Computed values

Sn₂PbSi in P3m1, #156 by PET-MAD-S 1.6 (machine-learned potential) -> unit cell volume (Z = 1) 130.6 Å³, volume per atom 32.65 Å³
La₂HfSn₂ in Immm, #71 by SevenNet-l3i5 (machine-learned potential) -> unit cell volume (Z = 2) 305.6 Å³
MnRhAs in P4/nmm, #129 by r²SCAN -> unit-cell volume (Z = 2) 84.18 Å³
MgTi4N2 in R-3m by r²SCAN -> cell volume (hexagonal axes) 285.8 Å³, number of atoms in the cell 21
ScGa6 in P4/nbm by r²SCAN -> volume of the unit cell (Z = 2) 251.4 Å³
Cd₃PbTa₄O₁₄ in R-3m, #166 by MACE-MPA-0+D3(BJ) (machine-learned potential) -> cell volume V (hexagonal axes, 66 atoms) 878.0 Å³
HeAlF₃ in Fd-3m, #227 by r2SCAN+rVV10 -> unit cell volume 904.8 Å³, number of formula units Z 16, volume per atom 11.31 Å³
CaP₄ in P4₁2₁2, #92 by r2SCAN+rVV10 -> unit cell volume (20 atoms) 457.6 Å³
TlAl₃₁Ge₁₆Te₁₆ in P2, #3 by HSEsol -> cell volume V 1691 Å³, number of formula units Z 1
TaAsO in P2₁/c, #14 by MACE-MPA-0 (machine-learned potential) -> volume of the conventional unit cell (Z = 4) 190.2 Å³, volume per atom 15.85 Å³
LiMn₃O₆ in P1, #1 by r2SCAN+U -> cell volume 94.40 Å³, number of formula units Z 1
SrNiF₆ in R-3, #148 by HSE -> cell volume (hexagonal axes, Z = 3) 344.8 Å³
InBNAs in P3m1 by PET-OMat-S (machine-learned potential) -> cell volume 61.07 Å³, number of atoms in the cell 4
ordered In₀.₆Al₀.₄P₀.₄Sb₀.₆ in R3m, #160 by r²SCAN -> cell volume (hexagonal axes) 869.5 Å³, number of atoms in the cell 30
LiCaGaN₂ in P2₁/c, #14 by PET-OMat-S (machine-learned potential) -> unit-cell volume 240.8 Å³, number of atoms in the cell 20
rhombohedral BaTiO₃ by AM05 -> cell volume V (hexagonal axes, 15 atoms) 193.3 Å³, volume per atom 12.89 Å³